Simulation summary

r²SCAN+rVV10 run on P4/nmm PrOI(001) on Fd-3m Ge(100), fit 3 finished: W_sep = 0.237 J/m^2, shortest nearest-neighbour distance across the interface = 3.47 Å, potential step due to the interface dipole = -0.377 eV
HSE06 with spin–orbit coupling run on Bi₂Ge₂Te₅ (No. 160) finished: intrinsic thermopower at room temperature = 50 uV/K, intrinsic thermopower at 600 K = 7 uV/K, intrinsic thermopower at 900 K = -19 uV/K
r²SCAN+rVV10 run on K₂(SH)I (No. 11) finished: shortest H–S distance = 1.35 Å, shortest K–S distance = 3.21 Å, shortest K–I distance = 3.40 Å
r²SCAN+rVV10 shifted to the HSE06 gap run on K₃Bi₃SnS₈ (No. 166) finished: long-wavelength index of refraction = 2.60, ε∞ = 6.74, real refractive index (589 nm) = 2.83, birefringence Δn at long wavelengths = 0.269, birefringence at a wavelength of 589 nm = 0.380, optical absorption edge at 1 μm⁻¹ (direct transitions only) = 2.57 eV